Computed values

## Nb1 W1 in P4/nmm, no. 129
r2SCAN results
Fermi-level DOS projected onto Nb 4d orbitals (per eV per Nb atom): 0.54
Fermi-level DOS projected onto W 5d orbitals (per eV per W atom): 0.36

## Cu3 Se8 V4 in Cm, no. 8
r2SCAN results
Fermi-level DOS projected onto Cu 3d orbitals (per eV per Cu atom): 0.099
Fermi-level DOS projected onto V 3d orbitals (per eV per V atom): 0.46
Fermi-level DOS projected onto Se 4p orbitals (per eV per Se atom): 0.10

## Sc6IrSe2 in P-62m
r2SCAN results
Fermi-level DOS projected onto Sc 3d orbitals (per eV per Sc atom): 1.13
Fermi-level DOS projected onto Ir 5d orbitals (per eV per Ir atom): 0.46
Fermi-level DOS projected onto Se 4p orbitals (per eV per Se atom): 0.046

## LaPtGe in I41md
r2SCAN results
Fermi-level DOS projected onto La 5d orbitals (per eV per La atom): 0.56
Fermi-level DOS projected onto La 4f orbitals (per eV per La atom): 0.093
Fermi-level DOS projected onto Pt 5d orbitals (per eV per Pt atom): 0.29
Fermi-level DOS projected onto Ge 4s orbitals (per eV per Ge atom): 0.016
Fermi-level DOS projected onto Ge 4p orbitals (per eV per Ge atom): 0.63

## Ge1 Ni4 P3 Y2 in P4̄m2, no. 115
r2SCAN results
Fermi-level DOS projected onto Y 4d orbitals (per eV per Y atom): 0.39
Fermi-level DOS projected onto Ni 3d orbitals (per eV per Ni atom): 0.53
Fermi-level DOS projected onto Ge 4s orbitals (per eV per Ge atom): 0.12
Fermi-level DOS projected onto Ge 4p orbitals (per eV per Ge atom): 0.20
Fermi-level DOS projected onto P 3p orbitals (per eV per P atom): 0.29

## Al1 Ni5 in C2/m, no. 12
r2SCAN results
Fermi-level DOS projected onto Ni 3d orbitals (per eV per Ni atom): 0.89
Fermi-level DOS projected onto Al 3p orbitals (per eV per Al atom): 0.17

## Ge1 Rh1 Ti1 in P6̄2m, no. 189
r2SCAN results
Fermi-level DOS projected onto Ti 3d orbitals (per eV per Ti atom): 1.36
Fermi-level DOS projected onto Rh 4d orbitals (per eV per Rh atom): 0.79
Fermi-level DOS projected onto Ge 4s orbitals (per eV per Ge atom): 0.034
Fermi-level DOS projected onto Ge 4p orbitals (per eV per Ge atom): 0.20

## Ag1 Bi1 Pd14 in P4/mmm, no. 123
r2SCAN results
Fermi-level DOS projected onto Pd 4d orbitals (per eV per Pd atom): 1.25
Fermi-level DOS projected onto Ag 4d orbitals (per eV per Ag atom): 0.076
Fermi-level DOS projected onto Bi 6s orbitals (per eV per Bi atom): 0.085
Fermi-level DOS projected onto Bi 6p orbitals (per eV per Bi atom): 0.29

## Hf4 N2 Zn1 in Cmcm, no. 63
r2SCAN results
Fermi-level DOS projected onto Hf 5d orbitals (per eV per Hf atom): 0.38
Fermi-level DOS projected onto Zn 3d orbitals (per eV per Zn atom): 0.018
Fermi-level DOS projected onto N 2p orbitals (per eV per N atom): 0.041

## B4 Dy1 Fe1 in Pbam, no. 55
r2SCAN results
Fermi-level DOS projected onto Dy 5d orbitals (per eV per Dy atom): 0.15
Fermi-level DOS projected onto Fe 3d orbitals (per eV per Fe atom): 0.60
Fermi-level DOS projected onto B 2p orbitals (per eV per B atom): 0.097

## Ni1 Pt1 in I4/mmm, no. 139
r2SCAN results
Fermi-level DOS projected onto Ni 3d orbitals (per eV per Ni atom): 0.93
Fermi-level DOS projected onto Pt 5d orbitals (per eV per Pt atom): 0.59

## Nb1 S8 Ti3 in R3̄m, no. 166
r2SCAN+rVV10 results
Fermi-level DOS projected onto Ti 3d orbitals (per eV per Ti atom): 0.68
Fermi-level DOS projected onto Nb 4d orbitals (per eV per Nb atom): 1.28
Fermi-level DOS projected onto S 3p orbitals (per eV per S atom): 0.12